First-principles data

When MnPdSb2Ti2 [R3m, No. 160] is calculated with r2SCAN+SOC, the local orbital moment on Pd for spin quantisation along the c axis is 0.004 Bohr magnetons and the orbital magnetic moment of palladium with spins along the a axis is 0.001 Bohr magnetons.
We ran r2SCAN+DMFT at 600 K with no U on the anions, paramagnetic, from the conductivity under 0.5 eV on N2TiZr [P4/mmm, No. 123] and found that its plasma energy from the DMFT conductivity integrated up to 0.5 eV is 7.25 eV.
When L10 AuAg [P4/mmm] is calculated with DFT (PBEsol) (remark: doubtful), the average nearest-neighbor distance is 2.877 Å, the unit-cell edge length a is 2.889 Å and the unit-cell parameter c is 4.052 Å.
When a Cu interstitial in O3Sb2 [Pccn, No. 56] is calculated with r2SCAN with HSE06 band edges, the charge-state transition level (1+/2+) referenced to the VBM is 0.72 eV, the charge-state transition level (1+/2+) under the CBM is 2.47 eV, the charge-state transition level (1−/1+) referenced to the VBM is 2.56 eV and the charge-state transition level (1−/1+) under the CBM is 0.63 eV.
We ran DFT (r2SCAN) on GeIn2Pt2RhY3 [Amm2, No. 38] and found that its abs. cross section per particle volume (small sphere in water, 400–700 nm) is 13 μm²/μm³ and its abs. cross section per particle volume (small sphere in water, 700–1350 nm) is 7.3 μm²/μm³.
When Ba3Nb2O8 [R-3, No. 148] is calculated with DFT (r2SCAN), the total magnetic moment per atom is 0.00 μ_B/atom.
We ran DFT (r2SCAN) on tetragonal Ba2Cu3O6Y and found that its average phonon frequency ⟨ω⟩ is 264 1/cm, its Debye temperature from the first moment of the phonon density of states is 507 K, its largest phonon band gap is 0 1/cm, its zero-point energy is 49.2 meV/atom and its c_v at 298 K is 0.391 J/g·K.
We ran DFT (PBEsol) on a neutral P-on-Ga antisite defect (site 7 of 8) in As3Ga4P [P3m1, No. 156] (48 atoms/cell) and found that its computed electronic gap between occupied and empty levels is 0.000 eV.
When Ge4Ni15Sn [P4/mmm, No. 123] is calculated with DFT (r2SCAN), the total magnetic moment per atom is 0.03 μ_B/atom.
We ran DFT (r2SCAN) on Na4SSe3 [P3m1, No. 156] and found that its lowest ω_opt(Γ) (< 0 if imaginary) is 46.81 1/cm.
We ran DFT (r2SCAN) on Ir9NiW2 [P4/mmm, No. 123] and found that its formation enthalpy is -0.24 eV atom⁻¹.
When LaOBr on GaSe is calculated with HSE06 with r2SCAN's spin-orbit shift, the computed band gap E_g of GaSe is 2.98 eV and the computed band gap E_g of LaOBr is 5.54 eV.
We ran hybrid DFT (HSE06) on KO3SeTl [P-3m1, No. 164] and found that its computed E_g is 4.16 eV.
When Mg4MnTe5 [I-4] is calculated with hybrid DFT (HSE06), the electronic dielectric constant is 5.15, the index of refraction (n) is 2.27, the birefringence Δn is 0.000, the reflectivity below the band gap is 0.151 and the optical polarizability is 45.7 Å³ per formula unit.
We ran DFT (r2SCAN) on B2CS [I-42d] and found that its mean on-site force constant Φ_ii of B is 325 N/m, its mean on-site force constant Φ_ii of C is 450 N/m and its mean on-site force constant Φ_ii of S is 359 N/m.
We ran DFT (r2SCAN) on SrY11Zn2S10 [P21/m] and found that its elastic shear modulus is 51 GPa and its elastic modulus (E) is 127 GPa.